DFT results

According to r2SCAN + spin-orbit coupling, rhombohedral V2Mo2O11 (space group R-3m, no. 166) (remark: The undoped crystal's own electrons and holes change the coefficient by 10 μV/K or more up to 10¹⁸ per cm³ at 600 K and up to 10¹⁹ at 900 K, and the second set's often at heavier doping and lower temperature too. Those values, of which some even have their sign reversed, hang on the gap, and on giving electrons and holes the same relaxation time. r2SCAN usually makes a gap too narrow. HSE06 gives these bands a gap of 1.74 eV) has an intrinsic a-axis conductivity per unit relaxation time (σa/τ) at T = 600 K of 0.0016 ×10¹⁸ per Ω m s, an intrinsic a-axis conductivity per unit relaxation time (σa/τ) at T = 900 K of 0.067 ×10¹⁸ per Ω m s, a c-axis electrical conductivity per relaxation time σ/τ of the undoped material at 600 K of 0.00069 ×10¹⁸ per Ω m s and a c-axis electrical conductivity per relaxation time σ/τ of the undoped material at 900 K of 0.021 ×10¹⁸ per Ω m s. At the HSE06 + spin-orbit coupling level, rhombohedral LaMoN3 (space group R3c, no. 161) shows an intrinsic a-axis conductivity per unit relaxation time (σa/τ) at T = 900 K of 0.00014 ×10¹⁸ per Ω m s and a c-axis electrical conductivity per relaxation time σ/τ of the undoped material at 900 K of 0.00016 ×10¹⁸ per Ω m s. At the r2SCAN + spin-orbit coupling level, tetragonal KMgSb (space group P4/nmm, no. 129) shows an intrinsic a-axis conductivity per unit relaxation time (σa/τ) at T = 900 K of 0.00062 ×10¹⁸ per Ω m s and a c-axis electrical conductivity per relaxation time σ/τ of the undoped material at 900 K of 7e-05 ×10¹⁸ per Ω m s. At the r2SCAN + spin-orbit coupling level, tetragonal ThPSe (space group P4/nmm, no. 129) (remark: The undoped crystal's own electrons and holes change the coefficient by 10 μV/K or more up to 10²¹ per cm³ at 300 K, up to 10²¹ at 600 K and up to 10²¹ at 900 K, and the second set's often at heavier doping and lower temperature too. Those values hang on the overlap, and on giving electrons and holes the same relaxation time. r2SCAN can close a real gap) shows a relaxation-time-normalized electrical conductivity of the undoped crystal at 300 K of 420 ×10¹⁸ per Ω m s, a relaxation-time-normalized electrical conductivity of the undoped crystal at 600 K of 420 ×10¹⁸ per Ω m s and a relaxation-time-normalized electrical conductivity of the undoped crystal at 900 K of 420 ×10¹⁸ per Ω m s. According to r2SCAN + spin-orbit coupling, cubic Cd3ZnSe4 (space group P-43m, no. 215) has a relaxation-time-normalized electrical conductivity of the undoped crystal at 600 K of 9.8e-05 ×10¹⁸ per Ω m s and a relaxation-time-normalized electrical conductivity of the undoped crystal at 900 K of 0.0064 ×10¹⁸ per Ω m s. At the HSE06 + spin-orbit coupling level, hexagonal SrAgAs (space group P6_3/mmc, no. 194) shows an intrinsic a-axis conductivity per unit relaxation time (σa/τ) at T = 300 K of 0.0014 ×10¹⁸ per Ω m s, an intrinsic a-axis conductivity per unit relaxation time (σa/τ) at T = 600 K of 0.094 ×10¹⁸ per Ω m s, an intrinsic a-axis conductivity per unit relaxation time (σa/τ) at T = 900 K of 0.48 ×10¹⁸ per Ω m s, a c-axis electrical conductivity per relaxation time σ/τ of the undoped material at 300 K of 0.00023 ×10¹⁸ per Ω m s, a c-axis electrical conductivity per relaxation time σ/τ of the undoped material at 600 K of 0.018 ×10¹⁸ per Ω m s and a c-axis electrical conductivity per relaxation time σ/τ of the undoped material at 900 K of 0.095 ×10¹⁸ per Ω m s. According to r2SCAN + spin-orbit coupling, tetragonal Cu6TaVS8 (space group P-4m2, no. 115) (remark: The undoped crystal's own electrons and holes change the coefficient by 10 μV/K or more up to 10¹⁸ per cm³ at 900 K, and the second set's often at heavier doping and lower temperature too. Those values hang on the gap, and on giving electrons and holes the same relaxation time. r2SCAN usually makes a gap too narrow. HSE06 gives these bands a gap of 2.14 eV) has a relaxation-time-normalized electrical conductivity of the undoped crystal at 600 K of 3.3e-05 ×10¹⁸ per Ω m s and a relaxation-time-normalized electrical conductivity of the undoped crystal at 900 K of 0.0041 ×10¹⁸ per Ω m s. According to r2SCAN + spin-orbit coupling, monoclinic BaAg2SiSe2S2 (space group C2, no. 5) has an intrinsic electrical conductivity in the most conductive direction divided by the relaxation time at 600 K of 0.00011 ×10¹⁸ per Ω m s, an intrinsic electrical conductivity in the most conductive direction divided by the relaxation time at 900 K of 0.0061 ×10¹⁸ per Ω m s, a σ/τ (no doping, second principal direction, T = 600 K) of 8e-05 ×10¹⁸ per Ω m s, a σ/τ (no doping, second principal direction, T = 900 K) of 0.0046 ×10¹⁸ per Ω m s, an undoped σ/τ along the least conducting axis at 600 K of 5.1e-05 ×10¹⁸ per Ω m s and an undoped σ/τ along the least conducting axis at 900 K of 0.0030 ×10¹⁸ per Ω m s. At the r2SCAN + spin-orbit coupling level, tetragonal AgGaGeSe4 (space group I-4, no. 82) shows an intrinsic a-axis conductivity per unit relaxation time (σa/τ) at T = 900 K of 0.00048 ×10¹⁸ per Ω m s and a c-axis electrical conductivity per relaxation time σ/τ of the undoped material at 900 K of 0.00033 ×10¹⁸ per Ω m s. According to r2SCAN + spin-orbit coupling, orthorhombic GaAl4P5 (space group Imm2, no. 44) has an intrinsic a-axis conductivity per unit relaxation time (σa/τ) at T = 900 K of 0.00011 ×10¹⁸ per Ω m s, an intrinsic b-axis conductivity normalised by the relaxation time τ at 900 K of 9.3e-05 ×10¹⁸ per Ω m s and a c-axis electrical conductivity per relaxation time σ/τ of the undoped material at 900 K of 0.00010 ×10¹⁸ per Ω m s. At the r2SCAN + spin-orbit coupling level, MgBeSn2As4 (space group I-4) (remark: The undoped crystal's own electrons and holes change the coefficient by 10 μV/K or more up to 10¹⁸ per cm³ at 900 K, and the second set's often at heavier doping and lower temperature too. Those values hang on the gap, and on giving electrons and holes the same relaxation time. r2SCAN usually makes a gap too narrow. HSE06 gives these bands a gap of 1.20 eV) shows an intrinsic a-axis conductivity per unit relaxation time (σa/τ) at T = 600 K of 0.0015 ×10¹⁸ per Ω m s, an intrinsic a-axis conductivity per unit relaxation time (σa/τ) at T = 900 K of 0.046 ×10¹⁸ per Ω m s, a c-axis electrical conductivity per relaxation time σ/τ of the undoped material at 600 K of 0.00090 ×10¹⁸ per Ω m s and a c-axis electrical conductivity per relaxation time σ/τ of the undoped material at 900 K of 0.027 ×10¹⁸ per Ω m s. At the HSE06 + spin-orbit coupling level, CuAlSnSe4 (space group I-4) shows a relaxation-time-normalized electrical conductivity of the undoped crystal at 900 K of 0.00043 ×10¹⁸ per Ω m s. According to HSE06 + spin-orbit coupling, ottemannite Sn2S3 (space group Pnma, no. 62) has a relaxation-time-normalized electrical conductivity of the undoped crystal at 600 K of 8.9e-05 ×10¹⁸ per Ω m s and a relaxation-time-normalized electrical conductivity of the undoped crystal at 900 K of 0.0079 ×10¹⁸ per Ω m s. At the r2SCAN + spin-orbit coupling level, tetragonal Hg4Te3S (space group P-4m2, no. 115) (remark: The undoped crystal's own electrons and holes change the coefficient by 10 μV/K or more up to 10¹⁹ per cm³ at 300 K, up to 10²⁰ at 600 K and up to 10²⁰ at 900 K, and the second set's often at heavier doping and lower temperature too. Those values, of which some even have their sign reversed, hang on the gap, and on giving electrons and holes the same relaxation time. r2SCAN usually makes a gap too narrow) shows an intrinsic a-axis conductivity per unit relaxation time (σa/τ) at T = 300 K of 0.61 ×10¹⁸ per Ω m s, an intrinsic a-axis conductivity per unit relaxation time (σa/τ) at T = 600 K of 1.9 ×10¹⁸ per Ω m s, an intrinsic a-axis conductivity per unit relaxation time (σa/τ) at T = 900 K of 3.6 ×10¹⁸ per Ω m s, a c-axis electrical conductivity per relaxation time σ/τ of the undoped material at 300 K of 0.57 ×10¹⁸ per Ω m s, a c-axis electrical conductivity per relaxation time σ/τ of the undoped material at 600 K of 1.7 ×10¹⁸ per Ω m s and a c-axis electrical conductivity per relaxation time σ/τ of the undoped material at 900 K of 3.0 ×10¹⁸ per Ω m s. At the r2SCAN + spin-orbit coupling level, tetragonal Sr3Ga2O6 (space group I4/mmm, no. 139) shows a relaxation-time-normalized electrical conductivity of the undoped crystal at 900 K of 0.00010 ×10¹⁸ per Ω m s. According to r2SCAN + spin-orbit coupling, Cu4In3AlSe8 (space group P1) (remark: The undoped crystal's own electrons and holes change the coefficient by 10 μV/K or more up to 10¹⁹ per cm³ at 600 K and up to 10²⁰ at 900 K, and the second set's often at heavier doping and lower temperature too. Those values, of which some even have their sign reversed, hang on the gap, and on giving electrons and holes the same relaxation time. r2SCAN usually makes a gap too narrow. HSE06 gives these bands a gap of 1.01 eV) has a relaxation-time-normalized electrical conductivity of the undoped crystal at 300 K of 0.0046 ×10¹⁸ per Ω m s, a relaxation-time-normalized electrical conductivity of the undoped crystal at 600 K of 0.23 ×10¹⁸ per Ω m s and a relaxation-time-normalized electrical conductivity of the undoped crystal at 900 K of 1.0 ×10¹⁸ per Ω m s.